trigonal NaY2Al7C7 (sodium yttrium aluminum carbide) [P-3m1] by r2SCAN meta-GGA → modulus of rigidity 107 GPa, Young's modulus E 252 GPa
orthorhombic Y-Cu-Zn compound Y6Cu2Zn [Immm] by r2SCAN meta-GGA → Curie point 5.0 K, molecular-field ordering temperature 6.4 K, paramagnetic Curie temperature θ_p 5.5 K, spin wave (SW) bandwidth W_SW 112 meV
interface between Bi(0001) and Pb-terminated tetragonal perovskite-structured PbTiO3(100) by r²SCAN+rVV10 (remark: this method failed a lab check: a work of adhesion's change between two substrates) → W_sep 0.29 J/m^2, W_ad (capped at 2γ_metal) 0.29 J/m^2, contact angle θ 94 °
Rb2KCrF6 [Fm-3m] by r²SCAN+U → mean net atomic charge of Rb from Bader analysis 0.92 e, mean net atomic charge of K from Bader analysis 0.88 e, mean net atomic charge of Cr from Bader analysis 2.04 e, mean net atomic charge of F from Bader analysis -0.79 e
hexagonal Ba2SrSi6 (barium strontium silicide) [P6/mmm] by r2SCAN meta-GGA → Im ε_inter at ħω = 0.5 eV 31, Im ε_inter at ħω = 0.75 eV 43, Im ε_inter at ħω = 1 eV 31, Im ε_inter at ħω = 1.25 eV 12, Im ε_inter at ħω = 1.5 eV 8.2, Im ε_inter at ħω = 2 eV 3.9
BaPdSe2O6 [C2/c] by DFT (PBEsol) → lowest zone-center optical phonon frequency (negative if imaginary) 30.43 cm-1, ⟨ε_∞⟩ 4.025, mean long-wavelength refractive index 2.006
orthorhombic Ca2CoPdO5 (calcium cobalt palladium oxide) [Cmc2_1] by r²SCAN+U → mean net atomic charge of Ca from Bader analysis 1.58 e, mean net atomic charge of Co from Bader analysis 1.31 e, mean net atomic charge of Pd from Bader analysis 1.38 e, mean net atomic charge of O from Bader analysis -1.17 e
tetragonal Rb5Br4Cl [I4/mmm] by HSE06 hybrid DFT → calculated direct gap E_g^dir 5.57 eV, calculated band-gap energy (incl. SOC) 5.40 eV, calculated min. direct gap (incl. SOC) 5.40 eV
tetragonal Y-Pt-Ag compound Y3PtAg2 [P4/mmm] by HSEsol → calculated electronic band gap 0.00 eV
monoclinic titanium(III) oxide (Ti2O3) [C2/c], u: 7.0, double counting: following, bands: r2scan, kelvin: 600 by r²SCAN+DMFT at 600 K with U = 7 eV, paramagnetic → DMFT-calculated electronic gap of the paramagnet 0.0 eV, maximum single-axis long-lived local moment of the paramagnetic phase from DMFT 0.32 Bohr magnetons, largest single-axis instantaneous local moment from dynamical mean-field theory 1.31 Bohr magnetons [observed: Ti2O3 (corundum, R-3c): band gap = 0.1 eV (approximate, low-temperature insulating phase)]
hexagonal Ca-Pt-Sn compound CaPt2Sn [P6_3/mmc] by r2SCAN meta-GGA → (ρλ)_max (worst transport axis) 16.5 ×10⁻¹⁶ Ω m²
amorphous SiO2, Sn on Si's site, mean over sites by HSE06 hybrid DFT (remark: this method missed its lab check; a learned potential made the glass; HSE06 spreads holes too much in silica; often inside a band) → ε_vert(-1→-2) − E_VBM 7.77 eV, energy separation from the vertical -1 → -2 level up to the conduction band edge -0.28 eV
cubic HgZrF6 (mercury zirconium fluoride) [Fm-3m] by r2SCAN meta-GGA → calculated min. direct gap (incl. SOC) 4.87 eV
hexagonal La-Cu-Au compound LaCu3Au2 [P6/mmm] by r2SCAN meta-GGA (remark: metallic, and in good metals electrons carry most of the heat) → B/G 3.33, speed of longitudinal sound waves 3.81 km/s, shear sound velocity 1.77 km/s, average sound speed v_avg 1.99 km/s, θ_D 226 K, minimum lattice contribution to the thermal conductivity 0.60 W/m-K
(20-21)-oriented hexagonal close-packed palladium surface by r2SCAN meta-GGA → WF 5.07 eV [observed: Pd (Fm-3m): work function = 4.99 eV (value at 0 K, vacuum thermionic emission)]
Na2CuF4 [P21/c] by HSE06 hybrid DFT → calculated direct gap E_g^dir 4.96 eV
cubic Ca-Mg compound CaMg5 [F-43m] by r2SCAN meta-GGA → mean net atomic charge of Ca from Bader analysis 1.26 e
orthorhombic Pa3UN7 (protactinium uranium nitride) [Cmcm] by r2SCAN meta-GGA → mean net atomic charge of Pa from Bader analysis 2.63 e, mean net atomic charge of U from Bader analysis 2.54 e, mean net atomic charge of N from Bader analysis -1.49 e
trigonal ThAu2P2 (thorium gold phosphide) [P-3m1] by r2SCAN meta-GGA → m_h* (ab plane) 0.21 m₀, c-axis hole effective mass 0.95 m₀
monoclinic MgMnW2O8 (magnesium manganese tungsten oxide) [P2], FM configuration by HSE06 hybrid DFT → calculated electronic band gap 2.61 eV
β-Mn2V2O7 [C2/m] by MN15 → magnetic moment 0.91 μB/atom
hexagonal ZrMnP (zirconium manganese phosphide) [P-62m] by r2SCAN meta-GGA → maximum spin moment within an atomic sphere 3.13 Bohr magnetons
K2TiO2S [Cmcm] by r²SCAN+rVV10 → mass density 2.83 g/cm³, cohesion energy 4.99 eV/atom
C19H15BiO4S [P-1] by r²SCAN+rVV10 → mean atoms-in-molecules (AIM) basin volume for H 6.7 Å^3, mean atoms-in-molecules (AIM) basin volume for C 11.1 Å^3, mean atoms-in-molecules (AIM) basin volume for Bi 24.0 Å^3, mean atoms-in-molecules (AIM) basin volume for O 15.8 Å^3, mean atoms-in-molecules (AIM) basin volume for S 7.3 Å^3
trigonal PaTaVO6 (protactinium tantalum vanadium oxide) [P-31c] by r²SCAN+U → ΔE_hull 160 meV/atom, mass density 8.03 g/cm³, formation energy with SOC -3.162 eV/atom
monoclinic Sc6In3P2N [C2/m] by r2SCAN meta-GGA → mass density 4.692 g/cm³, average nearest-neighbor distance ⟨d_NN⟩ 2.539 angstrom, a-axis length 6.125 angstrom, b 10.60 angstrom, c 7.799 angstrom, interaxial angle β in the conventional cell 105.2 °
Fm-3m SrCl2(111) on Cmc21 Si2N2O(010) by r²SCAN+rVV10 → W_sep 0.896 J/m^2, shortest film–substrate distance 2.15 angstrom, dipole potential step across the interface -0.0271 eV
Ra2CoB6O12 [R-3] by r²SCAN+U → 300 K effective density of valence-band states N_V 4.6e+20 cm⁻³, energy separation to the next valence band of the same spin 0.03 eV, E_VBM − E_VBM(opposite spin) 0.37 eV
orthorhombic Ca-Zn compound Ca3Zn [Pnma] by r2SCAN meta-GGA → plasma energy ħω_p 2.59 eV, rms electron group velocity at E_F 3.08 ×10⁵ m/s, λ × ρ_0 24.2 ×10⁻¹⁶ Ω m², minimum plasma frequency 2.39 eV, ω_p,max 2.71 eV, ρλ along the most favorable axis 22.4 ×10⁻¹⁶ Ω m²
wurtzite AlN [P63mc], Sc on Al's site next to Si on Al's site by r2SCAN meta-GGA → (0/+) defect level above the top of the valence band 4.50 eV, (−/0) defect level above the top of the valence band 4.77 eV
monoclinic SnSi2O6 [C2/c] by G0W0 with spin-orbit coupling → calculated electronic band gap 6.68 eV
orthorhombic Al5As3S3 [Pmm2], point defect S_As, 1c (0.5, 0, 0.26) by r²SCAN with HSE06 band edges → (0/+) defect level above the top of the valence band 2.24 eV, (0/+) defect level below the bottom of the conduction band 0.07 eV, (−/0) defect level above the top of the valence band 2.26 eV, (−/0) defect level below the bottom of the conduction band 0.05 eV